| formula | space group | system | theory | remark | result |
|---|---|---|---|---|---|
| PtP2O7 | P21/c | (001) surface, ending in half a plane of O over O, P, PO2, half a plane of O and O, from the bulk band edges | r²SCAN | - | surface ionization energy 9.96 eV |
| orthorhombic gadolinium orthochromite | - | - | r2SCAN+U | - | hole mass (along a) 3.8 m_e; hole mass (along c) 4.1 m_e; hole mass (along b) 4.3 m_e |
| BaIn2Te4 | Cccm | holes | HSE06+SOC | - | Seebeck coefficient at 900 K (doping 1e+18 per cm³) 664 μV/K; Seebeck coefficient at 900 K (doping 1e+19 per cm³) 467 μV/K; Seebeck coefficient at 900 K (doping 1e+20 per cm³) 273 μV/K; Seebeck coefficient at 900 K (doping 1e+21 per cm³) 105 μV/K |
| ZnNi2Co | No. 47 | - | r²SCAN | - | states at the Fermi level 0.72 per eV per atom |
| Cu5Pd4Sb | No. 2 | - | r²SCAN | - | field gradient Vzz (Sb) 9.64 ×10²¹ V/m²; field gradient's asymmetry (Sb) 0.73; quadrupole coupling size (Sb) 127 MHz; highest NQR line (Sb) 35.0 MHz |
| PbNa2Se2 | No. 164 | - | HSE06 | - | calculated smallest direct gap 2.297 eV |
| AlIrCoTa | No. 216 | - | r²SCAN | - | mean Bader basin volume (Ta) 12.8 Å³; mean Bader basin volume (Co) 13.4 Å³; mean Bader basin volume (Ir) 25.3 Å³; mean Bader basin volume (Al) 5.8 Å³ |
| C9H4Cl3IO | No. 2 | - | r2SCAN+rVV10 | - | energy above hull 406 meV/atom; cohesive energy 4.79 eV/atom; density 2.26 g/cm³; formation energy with spin-orbit coupling 0.039 eV/atom |
| BaZn2Ga2 | I4/mmm | - | r²SCAN | - | energy of formation -0.36 eV per atom |
| NiRbCs2Cl6 | No. 225 | - | r2SCAN+U+rVV10 | - | net moment 0.10 μB per atom |
| cubic Hf3N4 | I-43d | O on N's site | DD-RSH-CAM | - | transition level above valence band (+1/0) 1.87 eV; transition level below conduction band (+1/0) 0.00 eV |
| Ni2NaAtO6 | No. 146 | - | r2SCAN+U shifted to the HSE06 gap | - | refractive index at long wavelengths 2.29; electronic permittivity 5.23; refractive index at 589 nm 2.74; birefringence at long wavelengths 0.092; birefringence at 589 nm 0.184; onset of direct absorption at 1 per μm 1.86 eV |
| K2Be(SeO4)2·2H2O(011) surface | No. 14 | terminated by OH over O | r²SCAN | - | filled surface states above valence top 0.65 eV; tensile surface stress averaged over directions 0.1 N/m |
| RhNi2Ti | No. 123 | - | r²SCAN | - | unscreened plasma energy of free electrons 3.74 eV; least unscreened plasma energy over polarisations 3.58 eV; lowest plasmon 10.18 eV; sunlight absorbed by an opaque piece 37 %; daylight through a 10 nm film 6 %; width of hyperbolic range 0.00 eV |
| La2Au3InGa4 | P-4m2 | - | r²SCAN | - | permittivity at 633 nm (ε1) 0.32; permittivity at 633 nm (ε2) 21 |
| AlPtBiO6 | No. 163 | at 600 K | r²SCAN | - | cubic forces at classical thermal displacements percent of harmonic 20; four phonon percent of heat carrying phonons scattering 5; tunnelling percent of conductivity 5 |
| Sn2Cu9Sc | No. 166 | - | r²SCAN | - | states at the Fermi level per eV per atom of its element (Sc 3d) 1.44; states at the Fermi level per eV per atom of its element (Cu 3d) 0.14; states at the Fermi level per eV per atom of its element (Sn 5s) 0.089; states at the Fermi level per eV per atom of its element (Sn 5p) 0.43 |
| Tl2Se5 | No. 12 | - | r2SCAN+SOC | - | r2SCAN gap with the coupling 0.42 eV |
| SnSi7 | No. 156 | -2.4% uniaxial strain along [1-100], other dimensions held | GFN1-xTB (tight binding) | - | density of states within about 0.2 eV of the Fermi level 0.122 states/eV per atom; energy relative to the unstrained cell 5.592 meV/atom; uniaxial stress, positive in tension -3.141 GPa |
| TiScSi2 | No. 38 | - | r²SCAN | - | elastic constant (C11) 256 GPa; elastic constant (C12) 93.9 GPa; elastic constant (C13) 42.0 GPa; elastic constant (C22) 195 GPa; elastic constant (C23) 61.8 GPa; elastic constant (C33) 291 GPa |
| In3Al2P4N | Imm2 | - | PBEsol+D3(BJ) | doubtful: it includes the strain energy of another functional's geometry | energy of formation -0.28 eV per atom |
| Zr3Si | No. 139 | - | N12 | - | density of states within about 0.2 eV of the Fermi level 0.967 states/eV per atom; mean Fermi velocity 3.129 10⁵ m/s |
| In2Cu4MnSc | No. 123 | - | r²SCAN | - | log moment slope with log volume 0.35; hydrostatic bulk modulus 108 GPa |
| fluorite-type CoSi2 | Fm-3m | (110) surface, ending in CoSi2 over CoSi2 | r²SCAN | - | tensile surface stress averaged over directions 1.7 N/m |